## zinc beryllium selenide ZnBe2Se3 (space group Cc), electron carriers
HSE06 with spin–orbit coupling results
S (600 K, doping 1e+18 cm⁻³): -536 uV/K
S (600 K, doping 1e+19 cm⁻³): -343 uV/K
S (600 K, doping 1e+20 cm⁻³): -174 uV/K
S (600 K, doping 1e+21 cm⁻³): -54 uV/K